Within r2SCAN, Y2Zn2O5 in Pbcn is found to have a formation energy of -2.8 eV per atom.

BiAlTeO<sub>6</sub> in P312, no. 149 was studied in r2SCAN, where its formation energy equals -1.8 eV per atom.

Within r2SCAN, Sc<sub>2</sub>Ag<sub>3</sub>Ge<sub>3</sub> in P4/mmm, no. 123 is found to have a formation energy of -0.2 eV per atom.

Cu<sub>2</sub>Au<sub>8</sub>Sn in C2/m, no. 12 was studied in r2SCAN, where its formation energy equals 0.0 eV per atom.

Within r2SCAN, Y<sub>2</sub>Pd<sub>4</sub>ZnGa<sub>3</sub> in P-4m2, no. 115 is found to have a formation energy of -0.8 eV per atom.

Te<sub>2</sub>Se in Cmcm, no. 63 was studied in r²SCAN+rVV10, where its formation energy equals 0.1 eV per atom.

Within rVV10, Ca<sub>2</sub>LaN<sub>2</sub> in R-3m, no. 166 is found to have a formation energy of -1.1 eV per atom.

Within r²SCAN+rVV10, ZnBe<sub>2</sub>S<sub>3</sub> in P2<sub>1</sub>, no. 4 is found to have a formation energy of -1.1 eV per atom.

CoPt3Ni4 in P4/mmm was studied in PBEsol, where its formation energy equals 0.0 eV per atom.

PtAlSi in F-43m, no. 216 was studied in r2SCAN, where its formation energy equals -0.8 eV per atom.

CdGa<sub>2</sub>Se<sub>3</sub>Te in P1, no. 1 was studied in r2SCAN, where its formation energy equals -0.7 eV per atom.

C<sub>19</sub>H<sub>14</sub>ClCuN<sub>3</sub>O in P-1, no. 2 was studied in r²SCAN+rVV10, where its formation energy equals 0.0 eV per atom.

Within PBEsol, LiAg<sub>4</sub>H<sub>5</sub> in I4/m, no. 87 is found to have a formation energy of 0.1 eV per atom.

Tl₃WBr₂Cl₆ in No. 2 was studied in r²SCAN+U+rVV10, where its formation energy equals -0.9 eV per atom.

Within PBEsol, γ-Mg<sub>2</sub>GeO<sub>4</sub> is found to have a formation energy of -2.5 eV per atom.

Within r2SCAN, PdHf<sub>2</sub>O<sub>6</sub> in Pca2<sub>1</sub>, no. 29 is found to have a formation energy of -2.6 eV per atom.